Within r2SCAN meta-GGA, the CaMg2Au (100) surface (Cmcm) (outermost layer CaMg2Au, subsurface CaMg2Au) is found to have a surface energy per unit area of 0.87 J m⁻². Within r2SCAN meta-GGA, ScPtZn3 (Pm-3m) is found to have a nearest-neighbour Pt–Zn distance of 2.60 Å, a shortest Zn–Zn bond length of 2.72 Å and a nearest-neighbour Sc–Zn distance of 2.82 Å. CaAg2ZnF8 (P-1) (T = 300 K) was studied in r2SCAN meta-GGA, where its upper cut-off frequency enclosing 50% of the integrated spectral thermal conductivity κ(ω) for 100 nm grains equals 87 1/cm and its upper cut-off frequency enclosing 90% of the integrated spectral thermal conductivity κ(ω) for 100 nm grains equals 315 1/cm. Ca2ZrS2Se2 (I4/mmm) (external pressure of 3 GPa) was studied in DFT-LDA, where its DOS near EF (about ±0.2 eV) equals 0.112 states/eV per atom. Mo2Cr3B4 (P21/c) was studied in r2SCAN meta-GGA, where its principal component of the electric field gradient at the molybdenum site equals 4.71 ×10²¹ V/m², its η of the EFG at Mo equals 0.30, its Mo quadrupolar coupling constant CQ (absolute value) equals 2.51 MHz and its Mo NQR frequency ν_NQR (highest line) equals 0.740 MHz. Within r²SCAN+rVV10, C8H15ClFNO4 (P-1) is found to have a Cl quadrupolar coupling constant CQ (absolute value) of 4.67 MHz, a Cl NQR frequency ν_NQR (highest line) of 2.55 MHz, a principal component of the electric field gradient at the fluorine site of 29.1 ×10²¹ V/m² and a η of the EFG at F of 0.02. Rb4H3Cl (Pm-3m) was studied in MVS, where its mh* (harmonic average over directions) equals 1.403 m₀. Mn2CoInN (P4/mmm) was studied in r2SCAN meta-GGA, where its elastic shear modulus equals 69.4 GPa, its Young's modulus of elasticity equals 176 GPa, its Poisson's ratio (μ) equals 0.27, its density equals 7.72 g/cm³, its B equals 125 GPa and its universal anisotropy factor AU equals 0.02. Within r2SCAN meta-GGA, LuFe2 (P6_3/mmc) is found to have an interband part of Im ε(ω) at a photon energy of 3 eV of 13 and an interband part of Im ε(ω) at a photon energy of 5 eV of 5.9. Within r2SCAN meta-GGA, Pd6Cu5Zn (Cmmm) is found to have a nearest-neighbour Pd–Cu distance of 2.57 Å and a nearest-neighbour Pd–Zn distance of 2.58 Å. Within r²SCAN+rVV10, amorphous Ga2O3-In2O3-SnO2-ZnO (27.1 mol% ZnO, 22.1 mol% Ga2O3 and 20.7 mol% In2O3, balance SnO2) (remark: a learned potential made the glass) is found to have a Cahill-Pohl lower limit to the thermal conductivity at 300 K of 0.94 W/mK, a Cahill-Pohl minimum thermal conductivity at high temperature of 1.1 W/mK, a longitudinal sound velocity vl of 5.01 km/s and a shear sound velocity of 2.58 km/s. Sr2Ir2Sn (C2/c) was studied in HSE06 hybrid DFT, where its calculated VBM–CBM gap equals 0.00 eV. Within DFT (PBEsol), Pd2BiTe3 (P-3m1) is found to have a DOS near EF (about ±0.4 eV) of 0.488 states/eV per atom, a VRH shear modulus G of 22.02 GPa, a VRH Young's modulus of 59.27 GPa, an elastic stiffness constant C11 of 99.86 GPa, an elastic stiffness constant C12 of 51.23 GPa and an elastic stiffness constant C13 of 51.94 GPa. Ag3PS4 (silver orthothiophosphate) (P-43n) was studied in r²SCAN + SOC (remark: The undoped crystal's own electrons and holes change the coefficient by 10 μV/K or more up to 10¹⁸ per cm³ at 900 K, and the second set's often at heavier doping and lower temperature too. Those values hang on the gap, and on giving electrons and holes the same relaxation time. r2SCAN usually makes a gap too narrow. HSE06 gives these bands a gap of 1.86 eV), where its Seebeck coefficient at zero doping and 900 K with 1/τ(E) ∝ DOS(E) equals -654 uV/K. Within r²SCAN+rVV10, Na2S·5H2O (Cmcm) is found to have a self-trapping energy for holes of 0.65 eV and a STH level depth of 1.62 eV. Y2Mg17Ru4 (I-42m) was studied in r2SCAN meta-GGA, where its Y 4d PDOS at EF (states/eV/Y atom) equals 0.67 and its Ru 4d PDOS at EF (states/eV/Ru atom) equals 0.80.